HSE06+D3 gives S4 Sn1 Te1 (P2/m) (+1.5% shear deformation between [100] and [010]) a mean nearest-neighbour distance of 2.579 angstrom, a min. Sn–1NN distance of 2.566 angstrom and a distance from tin to the furthest atom in its first coordination sphere of 2.569 angstrom. HSE06 with r2SCAN's spin-orbit shift gives a MgCl2/PtO2 heterobilayer a theoretical band gap Eg of the bottom layer of 3.43 eV and a theoretical band gap Eg of the top layer of 7.44 eV. r2SCAN with HSE06 band edges gives Cu vacancy in CaCu2O4 (I41/a) (remark: further charges may be stable) a zero-phonon line for electron capture in charge state +2 of 1.53 eV, a structural relaxation energy after a defect of charge +2 captures an electron of 0.20 eV, an average phonon energy for electron capture in charge state +2 of 50 meV, a lower bound on the Huang–Rhys factor S for electron capture in charge state +2 of 4.1, a classical barrier for electron capture by multiphonon emission at a center of charge +2 of 2.16 eV and a photoluminescence peak energy for radiative recombination of a conduction-band electron with the defect in charge state +2 of 1.32 eV. DFT-r2SCAN predicts that Pb4 S6 Si1 (Cc) has a high-frequency dielectric constant ε∞ (r2SCAN) of 7.84. DFT-r2SCAN gives B2 Ta1 Zr1 (Amm2) a Zr-site Vzz of -2.74 ×10²¹ V/m², a quadrupole asymmetry parameter for zirconium of 0.33, a magnitude of the Zr quadrupole coupling constant of 11.6 MHz, a highest pure quadrupole resonance frequency of zirconium of 3.42 MHz, a Ta-site Vzz of -12.0 ×10²¹ V/m² and a quadrupole asymmetry parameter for tantalum of 0.02. DFT-r2SCAN predicts that Ge1 I6 K2 O18 (R-3) (temperature: 300 K) has a cubic anharmonicity of the forces at classical thermal amplitudes as a percentage of the harmonic term of 16, a percentage contribution of four-phonon processes to the scattering of heat-carrying phonons of 7 and a wave-like tunneling share of κL in percent of 23. r2SCAN+U gives Cr1 F6 In1 Sc1 (C2) a net spin moment of 0.44 μB per atom. DFT-r2SCAN gives ErMnNi4 (F-43m) a formation energy of -0.41 eV atom⁻¹. DFT-r2SCAN gives Ag3 Al1 In1 (P21/c) an Ag 4d PDOS at EF (states/eV/Ag atom) of 0.056, an In 5s PDOS at EF (states/eV/In atom) of 0.15, an In 5p PDOS at EF (states/eV/In atom) of 0.33 and an Al 3p PDOS at EF (states/eV/Al atom) of 0.37. DFT-r2SCAN gives La2 Si1 (Pnma) an average Bader volume of La of 27.8 Å3 and an average Bader volume of Si of 35.2 Å3. DFT-PBEsol gives MgZn7O8 (P3m1) (+1.5% biaxial strain in the (0001) plane) (remark: without LO-TO splitting) a highest phonon wavenumber at q = 0 (without LO–TO splitting) of 529 1/cm. DFT-r2SCAN gives Al15 Au1 Cu4 La5 (I4mm) a lightness in the CIE L*a*b* color space of 81, a CIELAB a* of 0.00, a yellowness (b*) of 2 and a chroma in the CIE L*a*b* colour space of 2. r2SCAN+U predicts that K2 Ni2 O3 (I213) has an average volume per atom of 19.4 Å^3/atom. DFT-r2SCAN gives Fe1 Ni2 Zn1 (P4/mmm) a logarithmic volume derivative of the magnetic moment of 0.61 and a K of 176 GPa. r2SCAN+rVV10 predicts that Ba5 P1 Pd1 (P21/m) has a logarithmic volume derivative of the magnetic moment of 0.02 and a K of 12.2 GPa. r2SCAN+rVV10 predicts that Cu6 Nb1 Te8 V1 (P-42m) has a dNN(Cu–Te) of 2.55 angstrom, a dNN(V–Te) of 2.56 angstrom and a dNN(Nb–Te) of 2.66 angstrom.